Ta₂Zn₄O₉(101̄1) surface (P3̄c1, no. 165), O (out of 3 O) termination above Zn (out of Zn₂Ta), O, 2 O, ZnTa (out of Zn₂Ta), 2 O (out of 3 O) and Zn₂Ta by r2SCAN → filled surface states above valence top 0.29 eV, tensile surface stress averaged over directions 0.3 N/m
Mn₃ZnO₇(101̄4) surface (R3̄, no. 148), O termination above O and Mn by r2SCAN+U → filled surface states above valence top 1.01 eV, tensile surface stress averaged over directions 0.2 N/m
sodium acid fluoride(010) surface (Pnnm, no. 58), F termination above NaH by r2SCAN → filled surface states above valence top 0.14 eV, tensile surface stress averaged over directions -0.2 N/m
Ag2PtF6 (R-3), (01-12) surface, ending in F over Ag by r2SCAN+rVV10 → filled surface states above valence top 0.20 eV, tensile surface stress averaged over directions 0.3 N/m